First-principles data

HfMoGe (102) surface in Pnma, No. 62
functional: r2SCAN
surface energy γ: 2.42 J m⁻²

Na3Sb2Br9 in C2, No. 5
functional: r2SCAN
net magnetization: 0.00 Bohr magnetons per atom

antiperovskite Ca3GeN
functional: PBE
D_calc: 3.07 g cm⁻³
energy relative to the most stable decomposition products: -17 meV atom⁻¹
cohesive energy: 3.68 eV per atom

AlB2-type WB2 in P6/mmm
functional: PBE
D_calc: 12.83 g cm⁻³
energy relative to the most stable decomposition products: 262 meV atom⁻¹
cohesive energy: 7.05 eV per atom
DOS(EF): 0.46 per eV per atom
experimental value: WB2 (hexagonal): density 12.75 g/cm³

HfZrS4 in C2/m, No. 12, 2D slab, 2 layers
functional: rev-vdW-DF2
cleavage energy Ecl: 0.33 J m⁻²

BiSbS2Cl2 in Pmc2_1, No. 26
functional: DD-RSH-CAM with spin-orbit coupling
calculated DD-RSH-CAM direct–fundamental gap difference Eg,dir − Eg: 0.00 eV

phosphorus trifluoride in P2_13, No. 198
functional: r2SCAN+D4
D_calc: 2.03 g cm⁻³
energy relative to the most stable decomposition products: 42 meV atom⁻¹

Na2MgH4 in I4/mmm
functional: a fit to the RPA's screening (on r2SCAN's bands)
inverse screening length μ: 1.13 Å⁻¹